Q: What does r2SCAN+U give for trigonal LaCoTeO₆ in P312?
A: The isochoric heat capacity (50 K) is 24.3 J/(mol K), the isochoric heat capacity (100 K) is 61.2 J/(mol K), the isochoric heat capacity (200 K) is 124.2 J/(mol K), the isochoric heat capacity (298 K) is 162.9 J/(mol K), the isochoric heat capacity (600 K) is 205.2 J/(mol K) and the isochoric heat capacity (1000 K) is 216.9 J/(mol K).

Task: estimate the PBEsol+DMFT result for tetragonal LaCo₂GeP in I4mm.
Answer: electronic heat capacity coefficient γ 36.550 mJ/(mol K²)

Q: What does r²SCAN give for trigonal Rb₃KZn₂F₉ in P3̄m1?
A: The energy above hull is 11 meV/atom, the cohesive energy is 3.61 eV/atom, the states at Fermi level is 0.27 per eV per atom, the unenhanced Sommerfeld coefficient is 9.4 mJ/(mol K²) and the density is 4.17 g/cm³.

Q: What does r²SCAN give for Pd6AuGa2 in Fmmm?
A: The energy above hull is 57 meV/atom, the cohesive energy is 4.16 eV/atom, the states at Fermi level is 0.35 per eV per atom, the unenhanced Sommerfeld coefficient is 7.38 mJ/(mol K²), the density is 11.96 g/cm³ and the formation energy with spin-orbit coupling is -0.412 eV/atom.

Q: What does r²SCAN give for hexagonal Ti₃Cr₂Si₃ in P6₃/mcm?
A: The energy above hull is 0.0 meV/atom, the cohesive energy is 5.00 eV/atom, the states at Fermi level is 0.58 per eV per atom, the unenhanced Sommerfeld coefficient is 10.88 mJ/(mol K²) and the density is 5.04 g/cm³.

Task: estimate the PBEsol+DMFT result for the cubic RhNiZn₂(110) surface in Fm3̄m (film 6.2 angstroms in thickness).
Answer: electronic heat capacity coefficient γ 8.176 mJ/(mol K²)

Q: What does self-consistent phonons (a learned potential corrected by r2SCAN+rVV10, on DFT's structure as the potential relaxed it when warm) give for rhombohedral BiInTe₂ in R3̄m?
A: The temperature from which it is stable by SCPH in a potential corrected to r2SCAN is 0.0 K, the anharmonicity σ, without zero-point motion, at 300 K by SCPH in a potential corrected to r2SCAN is 0.34, the static frequency of the softest mode that doubles the cell at 300 K by SCPH in a potential corrected to r2SCAN is 30 cm⁻¹, the static frequency of the lowest optical mode at Γ at 300 K by SCPH in a potential corrected to r2SCAN is 47 cm⁻¹, the lowest static frequency in the superlattice at 300 K by SCPH in a potential corrected to r2SCAN is 26 cm⁻¹ and the vibrational entropy at 300 K by SCPH in a potential corrected to r2SCAN is 207.6 J/(mol K).

Task: estimate the r2SCAN+rVV10 result for glassy Si-Sr-Al-O (cation ratio Si:Sr:Al = 50:27:23) (remark: a learned potential made the glass).
Answer: vibrational entropy at 300 K 2.06 k_B per atom and zero-point energy 89.4 meV/atom